{"formula": "ZrNbSb", "sg": "Pnma", "xc": "r2SCAN", "volume [Å³/atom]": 21.0}
{"formula": "CrZr7(P2O7)8", "sg": "P-1", "xc": "PBEsol", "remark": "the magnetic order is undecided", "net magnetic moment μ [μ_B/atom]": 0.03}
{"formula": "Co2NiPd", "sg": "P4/nmm", "xc": "HSE06", "calculated VBM–CBM gap [eV]": 0.00}
{"formula": "RbGeBr3", "sg": "Pna21", "xc": "r²SCAN + spin-orbit coupling", "magnitude of the valence-band spin splitting [meV]": 0.00, "α (VB spin splitting) [eV Å]": 0.10, "spin-orbit-induced spin splitting in the conduction band [meV]": 21, "conduction-band spin-splitting coefficient α [eV Å]": 0.31}
{"formula": "Na4SnSe4", "sg": "P-42_1c", "xc": "r²SCAN+rVV10", "Pugh's ratio B/G": 2.54, "compressional wave velocity [km s⁻¹]": 3.20, "transverse wave speed c_T [km s⁻¹]": 1.63, "average acoustic velocity [km s⁻¹]": 1.83, "Debye temperature θ_D [K]": 183, "theoretical minimum κ_L [W/m-K]": 0.41}
{"formula": "Sn2SeS", "sg": "R3m", "xc": "r²SCAN+rVV10", "volume [Å³/atom]": 27.9}
{"formula": "Ti5NbTe8", "sg": "Pm", "xc": "PBEsol", "formation energy per atom [eV/atom]": -0.71}
{"formula": "BaSi2S5", "sg": "I-42d", "xc": "r2SCAN", "net magnetic moment μ [μ_B/atom]": 0.00}